First-principles data

Na3FeSiO4(BO3) in P21/m
functional: r2SCAN+U
unit cell volume: 301.9 Å³
number of atoms in the cell: 26

V<sub>2</sub>MoIr<sub>9</sub> in P4/mmm
functional: r²SCAN
unit cell volume: 168.3 Å³
number of atoms in the cell: 12